Computed values

1. Ti₂PdAgAl₂ (No. 187): r2SCAN unit-cell volume 94.97 Å³, number of atoms in the cell 6
2. Ti2Nb2C3 (R-3m): r2SCAN unit cell volume (hexagonal axes, Z = 3) 248.8 Å³
3. W₂SSeTe₂ (No. 156): LDA cell volume 124.8 Å³, number of formula units Z 1
4. C14 MgZn₂: r2SCAN unit-cell volume (Z = 4) 192.1 Å³
5. SnC₂N₂O₂ (No. 2): r2SCAN+rVV10 volume of the unit cell 208.1 Å³, number of atoms in the cell 14
6. α-Zn₂V₂O₇: PBEsol unit cell volume (44 atoms) 582.9 Å³
7. Ti₆PdSb₂ (No. 189): r2SCAN unit cell volume 162.2 Å³, number of atoms in the cell 9
8. Cs₂Cu₃IrF₁₂ (No. 166): r2SCAN+U volume of the unit cell (hexagonal axes, Z = 3) 873.2 Å³